First-principles data

[r2SCAN] La2AlN3 (C2/c): band gap pressure coefficient = -1.4 meV/GPa, calculated band gap volume deformation potential = 0.18 eV, calculated rate of change of the minimum vertical gap with the natural logarithm of volume = 0.16 eV, bulk modulus = 131 GPa
[r2SCAN+rVV10] Bi2Sn3S6 (C2/m): band gap pressure coefficient = -68.8 meV/GPa, calculated band gap volume deformation potential = 2.51 eV, calculated rate of change of the minimum vertical gap with the natural logarithm of volume = 2.51 eV, bulk modulus = 36.5 GPa